Calculated properties

r²SCAN+rVV10 predicts that 2H-AuAlO2 has a volumetric mass density of 9.64 g/cc, a signed distance to the hull of all other phases (positive above) of 19 meV per atom and an atomization energy per atom of 5.44 eV atom⁻¹.